When a chemically disordered alloy of HgTe$_{0.5}$Se$_{0.5}$ [P3$_2$21, #154] is calculated with HSE, the band gap from the valence band maximum to the conduction band edge at M is 1.34 eV.
We ran HSE on a chemically disordered alloy of ZrSi$_{0.25}$Ge$_{0.75}$O$_4$ [I4$_1$/a, #88] and found that its separation between the VBM and the conduction-band edge close to wave vector (0.39, 0.39, 0.89) is 6.03 eV and its separation between the VBM and the conduction-band edge close to wave vector (0, 0, 0.64) is 6.14 eV.